Calculated properties

According to r2SCAN+U, Cs4CaNi3F12 (space group R-3m) has a depth of the other spin channel's band edge below the valence band maximum of 0.17 eV and an energy of the other spin channel's band edge above the conduction band minimum of 1.05 eV.

At the r2SCAN+U level, triclinic MgAl2VO6 (space group P1, #1) shows a depth of the other spin channel's band edge below the valence band maximum of 1.38 eV and an energy of the other spin channel's band edge above the conduction band minimum of 0.77 eV.

According to r2SCAN+rVV10, C30H36Cl4Mn2N6 (space group P-1) has a depth of the other spin channel's band edge below the valence band maximum of 1.92 eV and an energy of the other spin channel's band edge above the conduction band minimum of 0.08 eV.

According to r2SCAN+U, orthorhombic La3TiO6 (space group Cmc21, #36) has a depth of the other spin channel's band edge below the valence band maximum of 3.35 eV and an energy of the other spin channel's band edge above the conduction band minimum of 0.13 eV.

At the r2SCAN+U+rVV10 level, monoclinic K3CrBr6 (space group P21/c, #14) shows a depth of the other spin channel's band edge below the valence band maximum of 0.00 eV and an energy of the other spin channel's band edge above the conduction band minimum of 1.55 eV.

According to r2SCAN+rVV10, triclinic C36H34N2NiO6 (space group P-1, #2) has a depth of the other spin channel's band edge below the valence band maximum of 0.00 eV and an energy of the other spin channel's band edge above the conduction band minimum of 0.00 eV.

According to r2SCAN+U, NaTl2CeBr6 (space group P21/c) has a depth of the other spin channel's band edge below the valence band maximum of 1.02 eV and an energy of the other spin channel's band edge above the conduction band minimum of 0.85 eV.

At the r2SCAN level, orthorhombic EuCuScSeS2 (space group Cmcm, #63) shows a depth of the other spin channel's band edge below the valence band maximum of 0.94 eV and an energy of the other spin channel's band edge above the conduction band minimum of 0.01 eV.